* CaO8P2Ti (space group C2/c): DFT (r2SCAN) hole polaron coupling constant (Froehlich alpha) 7.55, mean longitudinal optical phonon energy 77 meV
* SbScSe3 (space group P2_1/m): r²SCAN+rVV10 and r²SCAN hole polaron coupling constant (Froehlich alpha) 0.933, hole-polaron binding energy E_b 25 meV, m_pol (holes) 0.71 m_e, mean longitudinal optical phonon energy 27 meV
* CuScSeS (space group C2/m): DFT (r2SCAN) hole polaron coupling constant (Froehlich alpha) 0.585, hole-polaron binding energy E_b 21 meV, m_pol (holes) 0.45 m_e, mean longitudinal optical phonon energy 36 meV
* LaNaO8S2 (space group P-1): DFT (r2SCAN) hole polaron coupling constant (Froehlich alpha) 11.0, mean longitudinal optical phonon energy 49 meV
* MoTe2 (space group P-6m2): r²SCAN+rVV10 and r²SCAN hole polaron coupling constant (Froehlich alpha) 0.106, hole-polaron binding energy E_b 3.3 meV, m_pol (holes) 0.91 m_e, mean longitudinal optical phonon energy 31 meV
* BiF7Ga2O (space group Imm2): DFT (r2SCAN) hole polaron coupling constant (Froehlich alpha) 7.18, mean longitudinal optical phonon energy 53 meV
* alpha-F2Sn (space group C2/c): DFT (r2SCAN) hole polaron coupling constant (Froehlich alpha) 5.60, mean longitudinal optical phonon energy 38 meV
* BiCO3 (space group R-3m): r²SCAN+rVV10 and r²SCAN hole polaron coupling constant (Froehlich alpha) 2.81, hole-polaron binding energy E_b 105 meV, m_pol (holes) 1.2 m_e, mean longitudinal optical phonon energy 34 meV
* Ba4S2SeTe (space group P2/m): r²SCAN+rVV10 and r²SCAN hole polaron coupling constant (Froehlich alpha) 2.54, hole-polaron binding energy E_b 65 meV, m_pol (holes) 1.1 m_e, mean longitudinal optical phonon energy 25 meV